Computed values

Cu₂TlAlSe₄ (I4̄2m, #121) by SevenNet-0 (machine-learned potential) -> unit cell volume (16 atoms) 392.8 Å³
Pb2ZrSnO6 (Cm) by DFT (PBE) -> unit cell volume (20 atoms) 294.6 Å³
YNi₂B₂ (Fddd, #70) by PET-MAD-S 1.6 (machine-learned potential) (remark: doubtful: it relaxed to a cell whose proportions differ from the given one's by over 8%) -> unit cell volume (Z = 8) 490.2 Å³
Cu₃(SeO₃)₂F₂ (C2/m, #12) by r²SCAN+U+rVV10 -> unit cell volume 339.6 Å³, number of atoms in the cell 26